Calculated properties

| Formula | Space group | Method | Remark | Result |
|---|---|---|---|---|
| amorphous Fe39B25Co24Ti12 | - | DFT (r2SCAN) | a learned potential made the glass | mass density 7.075 g/cc; mean coordination number (MCN) 12.095; average bond length d_avg 2.461 angstrom; ΔE_form -0.097 eV/atom |
| Cs6Na3Ir3OCl17 | P1 | optPBE-vdW | - | largest on-site spin moment 0.416 μ_B |
| Cr3Si-type Nb3Sb(111) surface | - | DFT (r2SCAN) | - | work function Φ 3.81 eV |
| Cu4Mg2SiGeS8 | Amm2 | DFT (LDA) | doubtful: it includes the strain energy of another functional's geometry | E_f -0.81 eV/atom |
| Ti2Pd3Cu4 | C2/m | DFT (r2SCAN) | - | Im ε_inter at ħω = 0.5 eV 32; Im ε_inter at ħω = 0.75 eV 32; Im ε_inter at ħω = 1 eV 30; Im ε_inter at ħω = 1.25 eV 27; Im ε_inter at ħω = 1.5 eV 29; Im ε_inter at ħω = 2 eV 25 |
| Sr2CaPd6PtB2 | R-3m | DFT (r2SCAN) | - | real permittivity ε′ at 633 nm -1.7; imaginary dielectric function ε2(633 nm) 17 |
| KSnIO6 | P312 | HSE06, of the electrons alone, at long wavelengths | - | birefringence Δn 0.227; refractive index 1.655 |
| RbAgNb4P2S20 | P1 | r2SCAN+rVV10 | - | zz component of the Rb electric-field-gradient tensor in its principal axis system -2.49 ×10²¹ V/m²; quadrupole asymmetry parameter for rubidium 0.22; absolute value of the nuclear quadrupole coupling constant of rubidium 8.05 MHz; frequency of the uppermost Rb NQR line 4.06 MHz; zz component of the Ag electric-field-gradient tensor in its principal axis system -16.8 ×10²¹ V/m²; quadrupole asymmetry parameter for silver 0.45 |